DFT results

BaSrAs2 in P-62m | r²SCAN+rVV10 | electron density of states mass: 0.39 m_e | effective density of conduction states at 300 K: 6.1e+18 per cm³ | distance to the next conduction band: 0.51 eV | hole mass: 0.88 m_e | hole density of states mass: 1.4 m_e | effective density of valence states at 300 K: 4.2e+19 per cm³
TiReTe4 in Pmmn | r²SCAN+rVV10 | volume: 26.1 Å³ per atom
Rb2Cu2CrS4 in P42/mcm | r²SCAN | energy of formation: -0.94 eV per atom
LiIrTe2 in R-3m | r²SCAN (remark: doubtful) | mean electronic relative permittivity: 14.29 | long-wavelength refractive index (mean over directions): 3.780
Sr3Au2P4 in C2/m | r²SCAN | permittivity at 633 nm (ε1): 6.2 | permittivity at 633 nm (ε2): 13
KLi3B4O8 in R-3, calculated at 600 K | r²SCAN | cubic forces at classical thermal displacements percent of harmonic: 18 | four phonon percent of heat carrying phonons scattering: 21 | tunnelling percent of conductivity: 51
TiSn9O20 in C2/m, calculated at 600 K | r²SCAN | cubic forces at classical thermal displacements percent of harmonic: 19 | four phonon percent of heat carrying phonons scattering: 8
MgGeP in P-3m1 | r²SCAN | shear modulus: 30.8 GPa | Young's modulus: 78.9 GPa | Poisson ratio: 0.28 | density: 3.14 g/cm³ | hydrostatic bulk modulus: 60.3 GPa | universal anisotropy index: 0.82
Ti3AlO in Cmcm, face: (0 1 0) | r²SCAN | surface energy of the lowest termination of (010): 1.72 J/m² | work function of the lowest termination of (010): 3.81 eV
Sn5Ge10Pb in P3m1, +1% biaxial strain in the (0001) plane | r²SCAN (remark: doubtful) | energy relative to the unstrained cell: 1.881 meV/atom
GeSe2 in Fdd2, positive charge carriers (holes) | r²SCAN + spin-orbit coupling (remark: The holes are so heavy that they may hop rather than move in bands, which the calculation assumes) | Seebeck coefficient at 600 K (doping 1e+18 per cm³): 790 μV/K | Seebeck coefficient at 600 K (doping 1e+19 per cm³): 592 μV/K | Seebeck coefficient at 600 K (doping 1e+20 per cm³): 394 μV/K | Seebeck coefficient at 600 K (doping 1e+21 per cm³): 197 μV/K
Na2MgZn2Se4 in C2/m | r²SCAN shifted to the HSE06 gap | refractive index at 589 nm (perpendicular to the ab plane): 2.40 | refractive index at 589 nm (along b): 2.45 | refractive index at 589 nm (along a): 2.50
Rb3CoO2 in Pnma | HSE06 | electronic permittivity: 3.31 | refractive index: 1.82 | birefringence: 0.077 | reflectance below the gap: 0.085 | electronic polarisability: 15.2 Å³ per formula unit
Sc2ZnN in Cmcm | r²SCAN | energy of formation: -1.24 eV per atom
Sr3EuIrO6 in R-3c | r²SCAN | nearest neighbours (Ir–O): 2.09 Å | nearest neighbours (Eu–O): 2.35 Å | nearest neighbours (Sr–O): 2.55 Å
Sc3Ni2Ga in P4/mmm | r²SCAN | superconducting temperature at other mu star (0.10): 0.70 K | superconducting temperature at other mu star (0.16): 0.13 K